HSE run on NaLiHgSiSe4 [I-4] finished: conventional cell volume = 418.5 Å³, number of formula units Z = 2, volume per atom = 26.16 Å³
r²SCAN run on InSn5 [Cmmm] finished: unit-cell volume = 326.0 Å³, number of formula units Z = 2, volume per atom = 27.16 Å³
r²SCAN run on DyPaO4 (dysprosium protactinium oxide) [P4/mmm, no. 123] finished: unit-cell volume = 76.92 Å³, number of formula units Z = 1
HSE run on Ta-W-Ni-Cu compound TaWNiCu [Pmmm, no. 47] finished: cell volume (4 atoms) = 55.57 Å³, volume per atom = 13.89 Å³
rVV10 run on gray arsenic [R-3m, no. 166] finished: volume of the conventional unit cell (hexagonal axes) = 142.6 Å³, number of atoms in the cell = 6, volume per atom = 23.76 Å³
r²SCAN run on Y-Th-Ir compound YThIr2 [Amm2, no. 38] finished: cell volume = 177.9 Å³, number of atoms in the cell = 8
r²SCAN+rVV10 run on BaCaMgSb2 [Cmc21] finished: cell volume V (20 atoms) = 661.2 Å³
MACE-MPA-0 (machine-learned potential) run on barium hafnium sulfide (BaHfS3) [R-3c, no. 167] finished: conventional cell volume (hexagonal axes) = 743.9 Å³, number of formula units Z = 6
GGA-PBEsol run on Ta-Fe-Os-Ru compound Ta12FeOsRu2 [Cm, no. 8] finished: volume of the conventional unit cell = 520.6 Å³, number of formula units Z = 2
r²SCAN run on Li4CaC18As [P3m1] finished: volume of the conventional unit cell (24 atoms) = 243.8 Å³
SevenNet-l3i5 (machine-learned potential) run on B2 CoFe [Pm-3m, no. 221] finished: cell volume V = 22.95 Å³, number of formula units Z = 1
r²SCAN run on La-Cu compound La5Cu6 [Cmmm, no. 65] finished: unit-cell volume (Z = 2) = 525.1 Å³, volume per atom = 23.87 Å³
vdW-DF3-opt2 run on Mg-Y-Ir-Ga compound MgYIr2Ga2 [P-3m1, no. 164] finished: unit-cell volume (6 atoms) = 105.2 Å³, volume per atom = 17.54 Å³
LDA run on rhombohedral graphite (carbon) finished: volume of the unit cell (hexagonal axes, 6 atoms) = 51.78 Å³
GGA-PBEsol run on RuIrCu4Al6 [P2/m] finished: unit cell volume (12 atoms) = 168.0 Å³, volume per atom = 14.00 Å³
SevenNet-l3i5 (machine-learned potential) run on Mg-Ag compound MgAg5 [Amm2, no. 38] finished: volume of the conventional unit cell (Z = 2) = 217.1 Å³
r²SCAN run on NaScS2 [R-3m] finished: cell volume V (hexagonal axes) = 241.2 Å³, number of formula units Z = 3, volume per atom = 20.10 Å³
PET-OMAD-S (machine-learned potential) run on In4AsSb3 [R3m] finished: unit cell volume (hexagonal axes, 24 atoms) = 791.4 Å³
PET-OMat-S (machine-learned potential) run on Zr3TiCo2Ni2Ge4 [Pm, no. 6] finished: cell volume V = 183.3 Å³, number of atoms in the cell = 12
r²SCAN run on Ca-Mg-In compound CaMgIn [P4/nmm, no. 129] finished: conventional cell volume = 167.3 Å³, number of atoms in the cell = 6
MS1 run on Sc2HfAlC [P4/mmm] finished: unit cell volume (5 atoms) = 90.37 Å³
r²SCAN+U+rVV10 run on Sr2CuO2IBr [I4mm] finished: unit cell volume = 297.1 Å³, number of atoms in the cell = 14, volume per atom = 21.22 Å³
PW91 run on chalcopyrite CuBS2 finished: unit-cell volume (16 atoms) = 229.2 Å³
HSE06+D3 run on tantalum oxytribromide (TaOBr3) [Immm, no. 71] finished: volume of the conventional unit cell = 527.8 Å³, number of formula units Z = 4, volume per atom = 26.39 Å³
SCAN0 run on CsScBiH [P3m1] finished: unit cell volume = 137.4 Å³, number of formula units Z = 1
PET-OMat-S (machine-learned potential) run on Y2ScN2 (yttrium scandium nitride) [Cm, no. 8] finished: volume of the unit cell (Z = 4) = 341.0 Å³
HSE06+D3(BJ) run on titanium tritelluride (TiTe3) [P21/m, no. 11] finished: unit cell volume (Z = 2) = 197.2 Å³
HSE run on Ti-Rh compound TiRh3 [Pm-3m, no. 221] finished: volume of the conventional unit cell = 54.97 Å³, number of atoms in the cell = 4, volume per atom = 13.74 Å³
r²SCAN run on Ba2AgTeO6 [I4/m, no. 87] finished: volume of the unit cell = 294.4 Å³, number of atoms in the cell = 20
r²SCAN+rVV10 run on BaKrF8 [P422, no. 89] finished: unit cell volume = 140.1 Å³, number of formula units Z = 1
SevenNet-l3i5 (machine-learned potential) run on B4PN3 [P-43m, no. 215] finished: cell volume V (8 atoms) = 56.37 Å³
GGA-PBEsol run on Mg8SSe7 [P3m1] finished: conventional cell volume = 410.6 Å³, number of atoms in the cell = 16